[r²SCAN] crystalline NbTaN₂–amorphous Al₂O₃ interface, with 4.5 interfacial O atoms per nm² (remark: a learned potential made the glass): vacuum work function of the separated metal slab = 6.165 eV
[r²SCAN] Al₃Pt–amorphous Al₂O₃ interface (remark: a learned potential made the glass): vacuum work function of the separated metal slab = 4.158 eV, work of separation W_sep without relaxation = 1.889 J/m2
[r²SCAN] crystalline Hf₃W–amorphous Al₂O₃ interface, with 4.5 interfacial O atoms per nm² (remark: a learned potential made the glass): vacuum work function of the separated metal slab = 3.616 eV, work of separation W_sep without relaxation = 3.050 J/m2
[r²SCAN] Mo3Ru on amorphous ZrO2 (remark: a learned potential made the glass): vacuum work function of the separated metal slab = 4.134 eV, work of separation W_sep without relaxation = 2.948 J/m2
[r²SCAN] Ru₃Ca–amorphous Al₂O₃ interface (remark: a learned potential made the glass): vacuum work function of the separated metal slab = 2.61 eV, work of separation W_sep without relaxation = 1.90 J/m2
[r²SCAN] crystalline MoC–amorphous HfSiO₄ interface, with 2 interfacial O atoms per nm² (remark: a learned potential made the glass): vacuum work function of the separated metal slab = 5.057 eV, work of separation W_sep without relaxation = 1.657 J/m2
[r²SCAN] TiSi₃–amorphous HfO₂ interface (remark: a learned potential made the glass): vacuum work function of the separated metal slab = 4.32 eV, work of separation W_sep without relaxation = 1.82 J/m2